Simulation summary

crystal  symmetry  functional  states at the Fermi level [per eV per atom]
BaPdP2  Cmcm  r²SCAN  0.31
Y6CoIr  Pmc21  r²SCAN  0.96
ZrRuZn11  C2/m  r²SCAN  0.38
Sr2Pd3CuSn4  P-4m2  r²SCAN  0.44
MoCr2  Cmcm  r²SCAN  0.28
La2Au12Si7  P-3  r²SCAN  0.27
Ac2IrHg  R-3m  r²SCAN  0.82
Hf3AsP2  P63/mmc  r²SCAN  0.40